Simulation summary

Within PET-OMAD-S (machine-learned potential), HfTi₃Si₂Ge₂ (Pm, no. 6) is found to have a unit-cell volume of 125.1 Å³, a number of formula units Z of 1 and a volume per atom of 15.64 Å³.
ZnAl₂Te₄ (I4̄, no. 82) was studied in DFT-r2SCAN, where its unit-cell volume equals 434.8 Å³ and its number of formula units Z equals 2.